With DFT-r2SCAN, we obtain for SrCoNiGe₂ (No. 119) an EFG tensor eigenvalue Vzz for Sr of -2.80 ×10²¹ V/m², an asymmetry parameter of the electric field gradient at Sr of 0.01, a magnitude of CQ(Sr) of 20.7 MHz, a highest zero-field quadrupole resonance frequency of the Sr nuclei of 3.44 MHz, an EFG tensor eigenvalue Vzz for Co of -1.93 ×10²¹ V/m² and an asymmetry parameter of the electric field gradient at Co of 0.05. With DFT-r2SCAN, we obtain for Mn₄CrSe₈ (No. 166) an EFG tensor eigenvalue Vzz for Cr of -0.36 ×10²¹ V/m², an asymmetry parameter of the electric field gradient at Cr of 0.00, a magnitude of CQ(Cr) of 1.29 MHz and a highest zero-field quadrupole resonance frequency of the Cr nuclei of 0.647 MHz. With r2SCAN+rVV10, we obtain for Fr3Sn2Br7 (I4/mmm) an EFG tensor eigenvalue Vzz for Sn of -0.138 ×10²¹ V/m² and an asymmetry parameter of the electric field gradient at Sn of 0.00. Calculations on KBaB₅O₉ (No. 14) with DFT-r2SCAN yield an EFG tensor eigenvalue Vzz for K of 2.35 ×10²¹ V/m², an asymmetry parameter of the electric field gradient at K of 0.76, a magnitude of CQ(K) of 3.42 MHz, a highest zero-field quadrupole resonance frequency of the K nuclei of 1.87 MHz, an EFG tensor eigenvalue Vzz for Ba of -12.1 ×10²¹ V/m² and an asymmetry parameter of the electric field gradient at Ba of 0.85.